Simulation summary

According to r2SCAN with HSE06 band edges, Ca vacancy in CaMg3SiN4 (I41/a) (remark: further charges may be stable) has an emission linewidth at room temperature for electron capture by the -1 charge state of 0.49 eV.
At the r2SCAN with HSE06 band edges level, V_Mg in magnesium cyanamide (MgCN2) (P6_3/mmc) (remark: further charges may be stable) shows an emission linewidth at room temperature for electron capture by the -1 charge state of 0.59 eV.
At the r2SCAN with HSE06 band edges level, Sn_Bi in DyBi2O4I (P4/mmm) shows a spectral width of the emission at room temperature (h⁺ capture, initial q = -1) of 0.48 eV.
At the r2SCAN with HSE06 band edges level, S_F in lithium hexafluorogermanate (Li2GeF6) (P4_2/mnm) (Wyckoff 8j, x = 0.31, y = 0.31, z = 0.35) (remark: further charges may be stable) shows a spectral width of the emission at room temperature (h⁺ capture, initial q = -1) of 0.77 eV.
At the r2SCAN with HSE06 band edges level, interstitial Ge in Mg2GeO4 (Pnma) shows an emission linewidth at room temperature for electron capture by the +3 charge state of 0.73 eV.
According to DD-RSH-CAM, Nb on Zr's site in orthorhombic CaZrO3 (Pnma) has a spectral width of the emission at room temperature (h⁺ capture, initial q = 0) of 0.77 eV.
According to DD-RSH-CAM, V_Te in silver gallium telluride (AgGaTe2) (I-42d) has a spectral width of the emission at room temperature (h⁺ capture, initial q = -1) of 0.23 eV.
According to r2SCAN with HSE06 band edges, Li vacancy in Li3BS3 (Pnma) (site 8d at 0.17 0.51 0.6) (remark: further charges may be stable) has an emission linewidth at room temperature for electron capture by the 0 charge state of 0.58 eV.
At the r2SCAN with HSE06 band edges level, Li on Ca's site in wollastonite (CaSiO3) (P-1) (site 2i at 0.03 0.25 0.01) (remark: further charges may be stable) shows an emission linewidth at room temperature for electron capture by the 0 charge state of 0.76 eV.
At the r2SCAN with HSE06 band edges level, interstitial H in Ba3MgNb2O9 (P-3m1) (remark: further charges may be stable) shows a spectral width of the emission at room temperature (h⁺ capture, initial q = 0) of 0.64 eV.
At the r2SCAN with HSE06 band edges level, V_O in Ge(TeO3)2 (P2_1/c) (Wyck. 4e, frac. coords [0.19, 0.09, 0.24]) (remark: further charges may be stable) shows an emission linewidth at room temperature for electron capture by the +1 charge state of 0.60 eV.
According to r2SCAN with HSE06 band edges, V_Bi in Bi2TeO6 (P2_1/c) has an emission linewidth at room temperature for electron capture by the -2 charge state of 0.72 eV.
At the r2SCAN with HSE06 band edges level, V_Al in YAG garnet (Wyckoff position 24d at (0.38, 0, 0.25)) shows an emission linewidth at room temperature for electron capture by the -2 charge state of 0.74 eV.
At the r2SCAN with HSE06 band edges level, Mg_In in CuInSiS4 (I-4) (remark: further charges may be stable) shows an emission linewidth at room temperature for electron capture by the 0 charge state of 0.27 eV.
According to r2SCAN+rVV10 with HSE06 band edges, N on S's site in Sr6SeS5 (C2/m) (site 4h at 0 0.17 0.5) has a spectral width of the emission at room temperature (h⁺ capture, initial q = -1) of 0.47 eV.
According to r2SCAN with HSE06 band edges, Li_Mg in sodalite-type Mg4P6N12S (remark: further charges may be stable) has an emission linewidth at room temperature for electron capture by the 0 charge state of 0.60 eV.